* Au3 Cu2 Pd7 in Fmmm: DFT-r2SCAN unscreened plasma energy of free electrons 4.94 eV, least unscreened plasma energy over polarisations 4.53 eV, lowest plasmon 22.85 eV, plasmonic quality −ε1/ε2 at 633 nm 0.62, sunlight absorbed by an opaque piece 31 %, daylight through a 10 nm film 28 %
* BiSb in R3m: rev-vdW-DF2 density 8.17 g/cm³, states at Fermi level 0.04 per eV per atom; vs experiment: BiSb (R-3m): density 8.392 g/cm³ (284.15 K, specific gravity of Bi-Sb alloy)